Simulation summary

At the r2SCAN level, Ta3VGe2C2 [P3m1] shows an unscreened free-electron (Drude) plasma energy of 4.31 eV, a lowest bare plasma energy over all polarisations of 4.04 eV, a lowest-energy plasmon of 21.82 eV, a localised surface plasmon Q factor (−ε1/ε2) for 633 nm light of 0.03, a solar absorptance of an opaque sample of 42 % and a visible transmittance T_vis at a film thickness of 10 nm of 25 %.

In the lab, InTe (tetragonal, I4/mcm) shows a hole mass of 0.26 m_e. At the r2SCAN+D3(BJ) level, monoclinic InTe [C2/m, No. 12] shows a mh* (harmonic average over directions) of 0.343 m_e.

At the r2SCAN level, cubic MgSrCs₂Br₆ [Fm-3m, No. 225] shows an average volume per atom of 36.2 Å^3/atom.

At the r2SCAN+U level, monoclinic CuCo₃P₄O₁₆ [Pm, No. 6] shows an electron DOS effective mass of 6.8 m_e, an effective DOS Nc (T = 300 K) of 4.5e+20 cm⁻³, a spacing of the two lowest conduction bands in the spin channel of the CBM of 0.40 eV, an effective mass of a hole (m*h) of 3.5 m_e, a m*_DOS,h of 4.3 m_e and a VB effective density of states at 300 K of 2.2e+20 cm⁻³.

At the r2SCAN level, ZrNb2Mo2 [Cmcm] shows an electronic DOS in a window of about ±0.2 eV centered on the Fermi energy of 1.103 states/eV per atom.

According to r2SCAN+U, monoclinic MnCa₅O₆ [C2/m, No. 12] has a vibrational free energy F_vib at T = 50 K of 54 meV atom⁻¹, a vibrational free energy F_vib at T = 100 K of 53 meV atom⁻¹, a vibrational free energy F_vib at T = 200 K of 44 meV atom⁻¹, a vibrational free energy F_vib at T = 298 K of 27 meV atom⁻¹, a vibrational free energy F_vib at T = 600 K of -65 meV atom⁻¹ and a vibrational free energy F_vib at T = 1000 K of -244 meV atom⁻¹.

According to r2SCAN, tetragonal Be₂CaN₂ [I4/mcm, No. 140] has a computed lowest direct bandgap of 3.02 eV.

According to r2SCAN, the neutral point defect V_{Cu} in orthorhombic CuLiNaP [Pmn2₁, No. 31] (Cu-rich) has a formation energy of 1.03 eV.